Calculated properties

the GaAlAsP(11-26) surface in R3m was studied in r²SCAN, where its surface energy per unit area equals 1.09 J/m².

Pnma SrCaSi (001)/C222_1 barium metaniobate (010) was studied in r2SCAN+rVV10 with HSE06 band edges, where its VBO (SrCaSi − BaNb2O6) equals 3.84 eV and its CBO (SrCaSi − BaNb2O6) equals 0.339 eV.